DFT results

At the r²SCAN+rVV10 and r²SCAN level, beryllium cadmium tin arsenide (BeCdSn2As4) (space group I-4) shows an electron–LO-phonon coupling constant αe of 0.060, a polaron binding energy for electrons of 1.7 meV, a polaron effective mass m*p (electron) of 0.052 m_e, a Fröhlich coupling constant α for holes of 0.135 and a hole polaron binding energy of 3.7 meV.

At the r²SCAN+rVV10 level, radium sulfide (Ra6S5) (space group C2/m) shows a mean Bader charge on radium atoms of 1.36 e and a mean Bader charge on sulfur atoms of -1.52 e.

At the r²SCAN with HSE06 band edges level, C on N's site in Ba2VN3 (space group Cmce) (site 8e at 0.25 0.28 0.25) (remark: further charges may be stable) shows a free-to-bound emission linewidth at 300 K (electron capture in charge state 0) of 0.41 eV.

According to r2SCAN, ordered In0.25Ga0.75As0.5Sb0.5 (space group Amm2) has a min. optical phonon freq. at Γ (imag. as negative) of 44.41 cm^-1, a directionally averaged lattice thermal conductivity κL at 300 K of 14.36 W m⁻¹ K⁻¹ and a direction-averaged lattice contribution to the thermal conductivity at 300 K with every element isotopically pure of 14.51 W m⁻¹ K⁻¹.

At the r2SCAN level, Ta2Fe5SiB2 (space group P4/mbm) shows a volume-normalized absorption cross section of a small nanosphere in water (400–700 nm) of 7.7 μm²/μm³ and a volume-normalized absorption cross section of a small nanosphere in water (700–1350 nm) of 2.6 μm²/μm³.

At the r2SCAN level, Ga4GeSe3 (space group P2/c) shows a density of 6.084 g/cm3, a mean distance to the closest neighbouring atom of 2.641 Å, an a-axis length of 6.622 Å, a lattice parameter b of 7.738 Å, a unit-cell parameter c of 6.642 Å and a lattice angle β of the conventional cell of 109.3 °.

At the r²SCAN+U level, Co3Se4O10Cl2 (space group C2/m) shows an electron density-of-states effective mass of 5.8 m_e, a CB effective density of states at 300 K of 3.5e+20 cm⁻³, an energy of the next same-spin conduction band above the lowest conduction band of 0.04 eV, an absolute energy difference between the majority- and minority-spin conduction band edges of 0.03 eV, an effective mass (holes) of 2.5 m_e and a mh* (DOS) of 2.8 m_e.

At the Boltzmann equation in r²SCAN+rVV10 level, bismuth indium telluride (BiInTe) (space group P-3m1) (temperature: 300) (remark: without scattering by electrons) shows a directionally averaged lattice contribution to the thermal conductivity at 300 K (DFT, r2SCAN) of 2.91 W m⁻¹ K⁻¹, a r2SCAN BTE phonon thermal conductivity κph in the direction of poorest heat conduction at 300 K of 0.61 W m⁻¹ K⁻¹ and a ratio of maximum to minimum directional lattice thermal conductivity at 300 K from the Boltzmann transport equation with the r2SCAN functional of 6.62.

According to r²SCAN+rVV10, AgGa(IO3)4 (space group P-1) has a shortest I–O bond length of 1.80 Å, a shortest Ga–O bond length of 1.93 Å and a shortest Ag–O bond length of 2.43 Å.

According to GW (G0W0 from HSE06), half-Heusler TiPtGe (space group F-43m) (+1.5% strain along the [110] axis, no transverse cell relaxation) has a theoretical lowest direct band-gap energy E_dir of 2.287 eV.

At the HSE06 level, titanium germanide (Ti5Ge3) (space group P6_3/mcm) shows a spin magnetic moment of Ti of 0.00 μ_B.

At the r²SCAN+SOC level, a neutral native zirconium interstitial (Zr_{i}) in ordered Hf0.5Zr1.5N (space group P-3m1) (36-atom supercell, referenced to the pure elements) (remark: doubtful: it includes the strain energy of another functional's geometry) shows a defect formation energy of 6.0 eV.